DFT results

hybrid DFT (HSE06) predicts that ordered Hg0.25Zn0.75S (Cm) (at a pressure of 1.5 GPa) has a d_max from Hg to its first coordination shell of 2.511 Å and a (V − V0)/V0 of -2.041 %.

r²SCAN+D3(BJ)-ATM predicts that the point defect Li_Nb (7-fold site) in Nb5 Se4 (I4/m) (on 1 of 15 sublattice sites) has an energy of substitution of -0.90 eV.

DFT (r2SCAN) predicts that Al5 Cu1 Fe4 (P4/mmm) has a principal EFG component Vzz at the Cu site of -2.91 ×10²¹ V/m², a ηQ(Cu) of 0.00, a magnitude of CQ(Cu) of 15.5 MHz and a highest Cu NQR frequency of 7.75 MHz.

r²SCAN+rVV10 predicts that C16H11ClN2O4 (P-1) has an E_above_hull of 347 meV per atom, an energy of cohesion of 5.19 eV per atom and a mass density of 1.64 g cm⁻³.

r²SCAN with HSE06 band edges gives the point defect Ba_Ca in Ba3 Ca2 N6 Si2 (C2/c) a donor level (+1/0) above Ev of 0.11 eV, a donor level (+1/0) below Ec of 2.52 eV and an acceptor level (0/-1) above Ev of 2.55 eV.

r²SCAN+rVV10 gives F1 Sb1 Sr1 Te2 (P4/nmm) (remark: has imaginary modes; may be too low, without LO-TO splitting) a highest phonon frequency ω_max of 298 cm^-1.

DFT (r2SCAN) gives Ni1 Ti6 Zn5 (Immm) a max. atomic-sphere spin moment ms of 0.79 Bohr magnetons.

DFT (r2SCAN) predicts that Cu2 O3 Si1 (Cmc21) has an energy spacing of the two uppermost valence bands of 0.00 eV.

DFT (r2SCAN) gives As4 Ge1 S3 Y8 (R-3m) an average QTAIM atomic volume of Y of 15.6 Å^3, an average QTAIM atomic volume of Ge of 33.6 Å^3, an average QTAIM atomic volume of As of 32.8 Å^3 and an average QTAIM atomic volume of S of 29.1 Å^3.

DFT (r2SCAN) predicts that Bi1 C2 Cu1 Sc4 (P-6m2) has a Re(ε) at 633 nm of 7.3 and an ε2 at 633 nm of 15.

DFT-PBEsol predicts that the (110) facet of Co2 Fe1 Ni2 Pt5 (P2/m) (9.2 Å thick layer) has a surface energy γ of 2.44 J/m².

r²SCAN with HSE06 band edges gives the point defect Bi_Ti in monoclinic Bi4Ti3O12 (on the 2a site, fractional coordinates 0.83, 0.25, 0.49) a ZPL position for electron capture by a center of charge +1 of 1.95 eV and a mean phonon energy ħω for electron capture at q = +1 of 70 meV.

DFT (r2SCAN) predicts that Ga5 Pd1 (P21/m) has an average QTAIM charge of Pd of -0.88 e and an average QTAIM charge of Ga of 0.18 e.

DFT-PBEsol gives Mg4Pd2Ag3 (P-3m1) a bulk modulus B of 89 GPa.

DFT-PBEsol gives Cs1 Lu1 S2 (P63/mmc) an average volume per atom of 26.7 Å^3/atom.

MACE-MPA-0 (machine-learned potential) gives Ga1 Mn6 Sn4 Zn1 (P6/mmm) a shear modulus (VRH average) of 43.85 GPa, a Hill Young's modulus EH of 108.4 GPa, a C11 of 113.4 GPa, a C12 of 47.46 GPa, a C13 of 32.20 GPa and a C33 of 168.4 GPa.